Simulation summary

| Crystal | Symmetry | Method | Result |
|---|---|---|---|
| MoNd3O7 | #19 | r2SCAN+U | cell volume 630.1 Å³; number of formula units Z 4; volume per atom 14.32 Å³ |
| Hf3TaTi4 | P4/mmm | PBEsol | cell volume (8 atoms) 148.5 Å³; volume per atom 18.56 Å³ |